Task: estimate the r2SCAN+D3(BJ) result for KBiO2 (C2/c).
Answer: direction-averaged optical dielectric constant 4.058 and long-wavelength index of refraction (isotropic average) 2.014

Task: estimate the r2SCAN + SOC result for NiRh2Pt (P4/mmm).
Answer: μ_orb of Pt (spins ∥ c) 0.060 μ_B

Q: What does DFT-r2SCAN give for Ag2MgSiSe3S (Cm)?
A: The electron–LO-phonon coupling constant α_e is 0.451, the conduction-band polaron binding energy is 15 meV, the electron-polaron mass m_pol is 0.21 m_e, the Frohlich coupling strength for holes is 1.06, the stabilisation energy of the hole polaron is 36 meV and the hole polaron effective mass is 1.2 m_e.

Q: What does DFT-r2SCAN give for NaFeS3 (R-3) (ε_biax = +2% in the (0001) plane)?
A: The lowest optical-branch frequency at the BZ center (negative for an imaginary mode) is 82.20 cm⁻¹.

Q: What does r2SCAN+U give for CaCr(PO4)2 (P-3)?
A: The Ca-site V_zz is 0.62 ×10²¹ V/m², the (V_xx − V_yy)/V_zz at the Ca site is 0.00, the absolute value of eQV_zz/h at the calcium nucleus is 0.609 MHz, the highest-frequency Ca NQR line is 0.131 MHz, the Cr-site V_zz is 7.91 ×10²¹ V/m² and the (V_xx − V_yy)/V_zz at the Cr site is 0.00.

Q: What does r2SCAN+rVV10 give for C14H13O5P (P-1)?
A: The P-site V_zz is -3.66 ×10²¹ V/m² and the (V_xx − V_yy)/V_zz at the P site is 0.39.

Q: What does r2SCAN+rVV10 give for C10H14O2 (Cc)?
A: The energy spacing of the two uppermost valence bands is 0.00 eV.

Task: estimate the DFT-r2SCAN result for ScZr4Pt5Sn5 (R3m).
Answer: imaginary part of the dielectric constant due to interband transitions at 3 eV 26 and imaginary part of the dielectric constant due to interband transitions at 5 eV 9.0

Q: What does DFT-r2SCAN give for Sr2AgAs (Fm-3m)?
A: The unit cell dimension a is 7.663 Å, the D_calc is 5.285 g cm⁻³ and the average nearest-neighbor distance is 3.318 Å.

Task: estimate the MS-PBEl result for Zr2N (I4_1/amd).
Answer: formation energy from the elements -1.23 eV per atom

Q: What does DFT-r2SCAN give for TmAu3Al7 (R-3c)?
A: The electron–phonon coupling constant λ is 0.22, the percentage of the electron-phonon coupling constant λ from the three lowest branches is 11 %, the critical temperature for superconductivity with the 4f electrons treated as nonmagnetic is 0.00 K, the superconducting critical temperature T_c in anisotropic theory with 4f magnetism ignored is 0.00 K, the Sommerfeld constant γ including the electron-phonon factor (1 + λ) is 5.9 mJ/(K² mol of formula units) and the N(E_F) for both spins is 0.19 per eV per atom.

Task: estimate the DFT-HSE06 result for N on O's site in Ba2OSe (Pmn21).
Answer: (2+/0) transition level above the valence band 0.45 eV, (2+/0) transition level below the conduction band 2.45 eV, acceptor ionization energy (0/1-) 1.40 eV and (0/1-) acceptor level below the conduction band 1.50 eV

Q: What does DFT-HSE06 give for InGaAs2(112) (P-4m2) [zincblende (110)] on top of ZnSnP2(110) (I-42d), coincidence cell 3 (remark: not checked against measurements)?
A: The valence band offset of InGaAs2 with respect to ZnSnP2 is 0.44 eV and the conduction band offset of InGaAs2 with respect to ZnSnP2 is -0.69 eV.

Task: estimate the DFT-r2SCAN result for Sc2N (R-3m).
Answer: Sc-site V_zz -0.40 ×10²¹ V/m², (V_xx − V_yy)/V_zz at the Sc site 0.00, absolute value of eQV_zz/h at the scandium nucleus 2.15 MHz, highest-frequency Sc NQR line 0.461 MHz, N-site V_zz 0.74 ×10²¹ V/m² and (V_xx − V_yy)/V_zz at the N site 0.00

Task: estimate the DFT-r2SCAN result for LaMgPd2Ga2 (P-3m1).
Answer: electronic DOS at the Fermi energy 0.47 per eV per atom

Q: What does DFT-PBEsol give for Mg6Ir2Ag (P-3m1)?
A: The volume per atom is 16.8 A^3/atom.